First-principles data

We ran r2SCAN with HSE06 band edges on cesium-site cadmium (Cd_Cs) in β-Cs2SO4 (4c position, (x, y, z) = (0.33, 0.25, 0.91)) and found that its (+1/-1) charge transition level above the VBM is 3.36 eV and its (+1/-1) charge transition level below the CBM is 3.66 eV.
We ran HSE06 hybrid DFT on oxygen-site carbon (C_O) in orthorhombic CaB4O7 (space group Pmn2_1) (4b (0.23, 0.86, 0.66)) (remark: further charges may be stable) and found that its (+4/+2) charge transition level above the VBM is 1.76 eV, its (+4/+2) charge transition level below the CBM is 6.83 eV, its (+2/+1) charge transition level above the VBM is 2.09 eV, its (+2/+1) charge transition level below the CBM is 6.50 eV, its (+1/0) charge transition level above the VBM is 2.11 eV and its (+1/0) charge transition level below the CBM is 6.48 eV.
We ran DD-RSH-CAM on tantalum-site tungsten (W_Ta) in rhombohedral Li8TaNb7O24 (space group R3) and found that its (+1/0) charge transition level above the VBM is 4.66 eV, its (+1/0) charge transition level below the CBM is 1.54 eV, its (0/-1) charge transition level above the VBM is 4.85 eV and its (0/-1) charge transition level below the CBM is 1.35 eV.
When oxygen-site nitrogen (N_O) in LiNbO3-type MgTiO3 is calculated with HSE06 hybrid DFT, the (+3/+2) charge transition level above the VBM is 1.70 eV and the (+3/+2) charge transition level below the CBM is 3.41 eV.
We ran r2SCAN meta-GGA on the zinc–lithium complex (Zn_Ga–Li_Ga) in GaN (remark: the host may rearrange around Li_Ga–Zn_Ga(+1); a lower state of Li_Ga–Zn_Ga(+1) may be missing; the host may rearrange around Li_Ga–Zn_Ga(0)) and found that its (+1/0) charge transition level above the VBM is -0.11 eV.
When cadmium-site lithium (Li_Cd) in tetragonal Cd2GeSiP4 (space group I-4) (2c position, (x, y, z) = (0, 0.5, 0.25)) is calculated with HSE06 hybrid DFT, the (0/-1) charge transition level above the VBM is 0.03 eV and the (0/-1) charge transition level below the CBM is 2.05 eV.
When the hydrogen–oxygen complex (H_i–O_N) in β-Si3N4 is calculated with PBE0 (remark: the host may rearrange around O_N–H_i(0)), the (+2/0) charge transition level above the VBM is 1.97 eV and the (0/-2) charge transition level above the VBM is 5.70 eV.
We ran HSE06 hybrid DFT on a sulfur-site vacancy (V_S) in monoclinic Tl3Cu3Ta2S8 (space group C2) (4c position, (x, y, z) = (0.17, 1.0, 0.93)) (remark: further charges may be stable) and found that its (-1/-2) charge transition level above the VBM is 2.53 eV and its (-1/-2) charge transition level below the CBM is 0.09 eV.
When hydrogen at an interstitial site (H_i) in triclinic In4Sn3O12 (space group P1) is calculated with r2SCAN with HSE06 band edges, the (+1/0) charge transition level above the VBM is 2.74 eV and the (+1/0) charge transition level below the CBM is 0.01 eV.
We ran HSE06 hybrid DFT on a tellurium-site vacancy (V_Te) in cubic ordered Mg0.125Cd0.875Te (space group F-43m) (Wyckoff position 16e at (0.62, 0.62, 0.62)) (remark: further charges may be stable) and found that its (+2/0) charge transition level above the VBM is 1.05 eV and its (+2/0) charge transition level below the CBM is 0.71 eV.
We ran HSE06 hybrid DFT on the carbon–carbon complex (C_Ge–C_Ge) in Ge and found that its (0/-1) charge transition level above the VBM is 0.52 eV, its (0/-1) charge transition level below the CBM is 0.23 eV, its (-1/-2) charge transition level above the VBM is 0.63 eV, its (-1/-2) charge transition level below the CBM is 0.12 eV, its (-2/-3) charge transition level above the VBM is 0.68 eV and its (-2/-3) charge transition level below the CBM is 0.07 eV.
When strontium-site samarium (Sm_Sr) in tetragonal perovskite SrZrO3 is calculated with r2SCAN with HSE06 band edges (remark: The perfect crystal gains by a distortion that a defect or a carrier set off in another calculation, so it is probably unstable at 0 K, and these numbers are for the undistorted form; 4f levels left out), the (+1/0) charge transition level above the VBM is 5.22 eV and the (+1/0) charge transition level below the CBM is 0.01 eV.
We ran HSE06 hybrid DFT on a nitrogen-on-aluminum antisite (N_Al) in orthorhombic ordered Ga0.25Al0.75N (space group Pmn2_1) (at (0, 0.83, 0.5), Wyckoff 2a) and found that its (-3/-4) charge transition level above the VBM is 4.79 eV and its (-3/-4) charge transition level below the CBM is 0.18 eV.
When P vacancy in Mg2Si2As3P (space group C2) is calculated with HSE06 hybrid DFT, the (+3/+1) charge transition level above the VBM is 0.16 eV, the (+3/+1) charge transition level below the CBM is 1.67 eV, the (+1/0) charge transition level above the VBM is 0.85 eV, the (+1/0) charge transition level below the CBM is 0.99 eV, the (0/-1) charge transition level above the VBM is 1.10 eV and the (0/-1) charge transition level below the CBM is 0.74 eV.
We ran DD-RSH-CAM on O vacancy in alpha-NbO2 (space group I41/a) (site 16f at 0.12 0.01 0.26) (remark: further charges may be stable; The perfect crystal gains by a distortion that a defect or a carrier set off in another calculation, so it is probably unstable at 0 K, and these numbers are for the undistorted form) and found that its (-1/-2) charge transition level above the VBM is 1.38 eV and its (-1/-2) charge transition level below the CBM is 0.14 eV.
When aluminum-site iron (Fe_Al) in amorphous aluminum-oxygen (40 at.% Al and 60 at.% O) (site-averaged) is calculated with HSE06 hybrid DFT (remark: this method failed its lab check; a learned potential made the glass; often metastable), the (-1/-2) charge transition level above the VBM is 5.87 eV and the (-1/-2) charge transition level below the CBM is -0.41 eV.
When C on As's site in CaGa2As2 (space group R-3m) is calculated with r2SCAN with HSE06 band edges, the (0/-1) charge transition level above the VBM is 0.01 eV and the (0/-1) charge transition level below the CBM is 0.39 eV.
We ran HSE06 hybrid DFT on Se on Si's site in SiSe2 (space group I-42d) and found that its (-1/-2) charge transition level above the VBM is 2.40 eV and its (-1/-2) charge transition level below the CBM is 0.88 eV.
When La on Sr's site in SrLaGaO4 (space group I4mm) is calculated with r2SCAN with HSE06 band edges (remark: further charges may be stable), the (+1/0) charge transition level above the VBM is 4.77 eV and the (+1/0) charge transition level below the CBM is 0.01 eV.
When an indium-site vacancy (V_In) in rhombohedral InGaO3 (space group R-3) is calculated with HSE06 hybrid DFT, the (-1/-3) charge transition level above the VBM is 1.98 eV and the (-1/-3) charge transition level below the CBM is 1.43 eV.
We ran r2SCAN with HSE06 band edges on oxygen-site carbon (C_O) in rhombohedral In6TeO12 (space group R-3) (site (0.03, 0.18, 0.88), multiplicity 18, Wyckoff letter f) (remark: further charges may be stable) and found that its (+1/0) charge transition level above the VBM is 2.86 eV and its (+1/0) charge transition level below the CBM is 0.01 eV.
We ran r2SCAN with HSE06 band edges on interstitial H in CaCrO4 (space group I41/amd) and found that its (+1/0) charge transition level above the VBM is 2.48 eV and its (+1/0) charge transition level below the CBM is 1.22 eV.
When tantalum-site iridium (Ir_Ta) in B-Ta2O5 (space group C2/c) is calculated with r2SCAN with HSE06 band edges, the (+1/0) charge transition level above the VBM is 1.83 eV, the (+1/0) charge transition level below the CBM is 2.86 eV, the (0/-1) charge transition level above the VBM is 2.33 eV and the (0/-1) charge transition level below the CBM is 2.37 eV.
When a silver-site vacancy (V_Ag) in orthorhombic TbErAg2Se4 (space group Cmm2) is calculated with HSE06 hybrid DFT (remark: 4f levels left out), the (0/-1) charge transition level above the VBM is 0.02 eV and the (0/-1) charge transition level below the CBM is 1.80 eV.
When the fluorine–phosphorus complex (F_i–P_C) in 4H-SiC is calculated with r2SCAN meta-GGA (remark: P_C–F_i(+2) is lower with its parts further apart), the (+2/0) charge transition level above the VBM is 0.12 eV.
When an oxygen-site vacancy (V_O) in tetragonal Ba3GeO5 (space group I4/mcm) (4c position, (x, y, z) = (0, 0, 0)) is calculated with HSE06 hybrid DFT (remark: further charges may be stable; The perfect crystal gains by a distortion that a defect or a carrier set off in another calculation, so it is probably unstable at 0 K, and these numbers are for the undistorted form), the (+2/+1) charge transition level above the VBM is 2.79 eV, the (+2/+1) charge transition level below the CBM is 1.76 eV, the (+1/0) charge transition level above the VBM is 3.93 eV and the (+1/0) charge transition level below the CBM is 0.62 eV.
When Ag on Cd's site in wurtzite CdSe (space group P63mc) is calculated with r2SCAN+rVV10 with HSE06 band edges (remark: further charges may be stable), the (0/-1) charge transition level above the VBM is 0.65 eV and the (0/-1) charge transition level below the CBM is 0.94 eV.
When an arsenic-site vacancy (V_As) in orthorhombic MgSnAsP (space group I2_12_12_1) is calculated with DD-RSH-CAM, the (+1/0) charge transition level above the VBM is 0.76 eV, the (+1/0) charge transition level below the CBM is 1.10 eV, the (0/-1) charge transition level above the VBM is 1.03 eV and the (0/-1) charge transition level below the CBM is 0.83 eV.
We ran HSE06 hybrid DFT on boron-site beryllium (Be_B) in tetragonal Ca2SiB2O7 (space group P-42_1m) and found that its (0/-1) charge transition level above the VBM is 1.43 eV and its (0/-1) charge transition level below the CBM is 6.30 eV.
When Sn on Sb's site in YSbS3 (space group P21/m) is calculated with r2SCAN+rVV10 with HSE06 band edges, the (+1/0) charge transition level above the VBM is 0.19 eV, the (+1/0) charge transition level below the CBM is 1.19 eV, the (0/-1) charge transition level above the VBM is 0.36 eV and the (0/-1) charge transition level below the CBM is 1.02 eV.
When a magnesium-on-strontium antisite (Mg_Sr) in tetragonal Sr2MgMoO6 (space group I4/m) is calculated with r2SCAN with HSE06 band edges, the (+2/0) charge transition level above the VBM is 0.79 eV and the (+2/0) charge transition level below the CBM is 2.75 eV.
When the oxygen self-interstitial (O_i) in monoclinic Bi6HfO8(PO4)2 (space group C2) is calculated with r2SCAN with HSE06 band edges, the (+2/+1) charge transition level above the VBM is 1.09 eV, the (+2/+1) charge transition level below the CBM is 3.02 eV, the (+1/0) charge transition level above the VBM is 1.19 eV, the (+1/0) charge transition level below the CBM is 2.92 eV, the (0/-1) charge transition level above the VBM is 1.21 eV and the (0/-1) charge transition level below the CBM is 2.91 eV.